DFT results

Crystal	Symmetry	Functional	Result
geversite (platinum diantimonide)	-	r2SCANh	unit cell volume 271.7 Å³; number of formula units Z 4; volume per atom 22.64 Å³
silicon diselenide (SiSe2)	P-3m1, #164	r2SCAN+D3(BJ)	unit cell volume 64.47 Å³; number of formula units Z 1
sodium chromium chloride NaCrCl3	Cc, #9	r2SCAN+rVV10	unit cell volume (20 atoms) 440.6 Å³
cubic germanium telluride	-	PBEsol+SOC	unit cell volume 206.0 Å³; number of atoms in the cell 8
barium tantalum niobium oxide Ba2TaNb4O9	P4/mmm, #123	DFT (r2SCAN)	unit cell volume (16 atoms) 213.9 Å³
Y2ThRu6 intermetallic	C2/m, #12	DFT (r2SCAN)	unit cell volume (72 atoms) 1295 Å³; volume per atom 17.99 Å³
indium gallium aluminum antimonide In2GaAlSb4	Amm2, #38	PET-OMat-S (machine-learned potential)	unit cell volume 531.4 Å³; number of formula units Z 2
MoCr3B4	Pm	PET-OMat-S (machine-learned potential)	unit cell volume 71.43 Å³; number of atoms in the cell 8
rubidium gold bromide Rb6AuBr5	C2/m, #12	r2SCAN+rVV10	unit cell volume (24 atoms) 963.8 Å³
LuAlB2O6	R-3	MACE-MPA-0 (machine-learned potential)	unit cell volume (hexagonal axes) 285.9 Å³; number of atoms in the cell 30
palladium germanide Pd5Ge	C2/m, #12	DFT (PBEsol)	unit cell volume (24 atoms) 349.8 Å³; volume per atom 14.58 Å³
magnesium cadmium gallium oxide MgCdGa4O8	F-43m, #216	GFN1-xTB (tight binding)	unit cell volume 648.5 Å³; number of atoms in the cell 56
lithium nickel gallium germanide Li4Ni2GaGe2	P3m1, #156	DFT (r2SCAN)	unit cell volume 112.7 Å³; number of formula units Z 1
cerium nickel carbide CeNiC2	Amm2, #38	RPBE	unit cell volume 107.3 Å³; number of atoms in the cell 8
MoNbSe3Te	P3m1, #156	r2SCAN+D3(BJ)	unit cell volume 134.7 Å³; number of atoms in the cell 6; volume per atom 22.45 Å³
Fe2BeGa	I4/mmm	DFT (r2SCAN)	unit cell volume 91.36 Å³; number of formula units Z 2; volume per atom 11.42 Å³